Computed values

Cr1 O6 Pb1 Se1 (C2)
functional: DFT-r2SCAN
unit cell volume (Z = 2): 230.6 Å³
volume per atom: 12.81 Å³